[r²SCAN] VFe in Pm-3m: total spin moment per formula unit = 0.81 μB
[r2SCAN+rVV10] cubic As4SiSr4 in P-43n: total spin moment per formula unit = 0.00 μB